formula  space group  functional  remark  result
CsInMo2O8  #164  r2SCAN  -  unit cell volume 242.9 Å³; number of atoms in the cell 12; volume per atom 20.24 Å³
FeCu4S5  #82  r2SCAN  -  unit cell volume (Z = 2) 350.6 Å³
HfZrNbS6  #156  PBE+D3(BJ)  -  unit-cell volume (Z = 1) 184.3 Å³
Rh2Pd3Bi4  C2/m  r2SCAN+rVV10  -  unit-cell volume 372.8 Å³; number of formula units Z 2
LiLaAg2Sb2  #164  PBE  -  unit cell volume (Z = 1) 142.7 Å³
K2AgAuSeS  #8  LDA  -  cell volume V 583.1 Å³; number of atoms in the cell 24
Hg5S2Se2Te  #44  Stillinger-Weber (force field)  -  conventional cell volume 557.2 Å³; number of atoms in the cell 20; volume per atom 27.86 Å³
Ag2O3  Pn-3m  PET-OMat-S (machine-learned potential)  -  volume of the conventional unit cell 131.4 Å³; number of atoms in the cell 10
LaY2Sc3O9  #8  SevenNet-0+D3(BJ) (machine-learned potential)  -  volume of the conventional unit cell 386.7 Å³; number of formula units Z 2
MoAl  #194  PBEsol  -  conventional cell volume 60.87 Å³; number of atoms in the cell 4
W4Ni  #87  PET-OMat-S (machine-learned potential)  -  unit cell volume 152.8 Å³; number of atoms in the cell 10; volume per atom 15.29 Å³
Mg4Nb2O9  #176  MACE-MPA-0+D3(BJ) (machine-learned potential)  -  unit cell volume 338.3 Å³; number of atoms in the cell 30
HgBiP  #160  r2SCAN  doubtful: it relaxed to a cell whose proportions differ from the given one's by over 8%  volume of the unit cell (hexagonal axes, 9 atoms) 273.2 Å³; volume per atom 30.36 Å³
Ag2AlSn  P4/mmm  SCAN+rVV10  -  cell volume 74.32 Å³; number of formula units Z 1
InGaAl2Sb4  #38  LDA  -  volume of the unit cell (16 atoms) 470.6 Å³; volume per atom 29.41 Å³
NaAcS2  #166  r2SCAN+rVV10  -  unit cell volume (hexagonal axes) 323.4 Å³; number of atoms in the cell 12
tetragonal bismuth oxybromide  -  r2SCANh  -  cell volume V 130.7 Å³; number of atoms in the cell 6
TiOBr2  Imm2  HSE06+D3  -  cell volume 170.5 Å³; number of formula units Z 2; volume per atom 21.31 Å³
Cs2BiPuO6  #225  r2SCAN  -  unit cell volume 688.4 Å³; number of formula units Z 4
SiSbSe3  #148  rev-vdW-DF2  -  unit cell volume (hexagonal axes, Z = 6) 791.7 Å³; volume per atom 26.39 Å³
Cu9Sc5Se12  P31m  r2SCAN+rVV10  -  unit cell volume (Z = 1) 504.1 Å³
TiV  #187  MACE-MPA-0 (machine-learned potential)  -  volume of the unit cell (Z = 1) 31.02 Å³; volume per atom 15.51 Å³
MnFeSi2  #4  r2SCAN  -  volume of the unit cell (8 atoms) 90.80 Å³; volume per atom 11.35 Å³
Sn2PbSi  P3m1  r2SCAN+SOC  -  volume of the unit cell (8 atoms) 259.3 Å³; volume per atom 32.41 Å³
NaOH·H2O  #61  r2SCAN+rVV10  -  cell volume V (48 atoms) 408.5 Å³
Al5PSb4  #82  vdW-DF-cx  -  conventional cell volume 554.0 Å³; number of formula units Z 2
Cu2ZnSiTeS3  Cm  HSE06  -  cell volume 323.4 Å³; number of atoms in the cell 16
TaC (tantalum carbide)  #160  PBE  -  volume of the conventional unit cell (hexagonal axes) 422.3 Å³; number of atoms in the cell 30; volume per atom 14.08 Å³
CoPtNi2Si5  Imm2  PET-OMat-S (machine-learned potential)  -  unit cell volume (Z = 2) 245.1 Å³; volume per atom 13.62 Å³
PaSi2  #191  r2SCAN  -  unit-cell volume (3 atoms) 55.32 Å³
CaFe2O3  Pmmn  r2SCAN+U  -  cell volume V 138.1 Å³; number of atoms in the cell 12
Mg3ZnS4  #31  r2SCAN  -  unit cell volume 350.6 Å³; number of formula units Z 2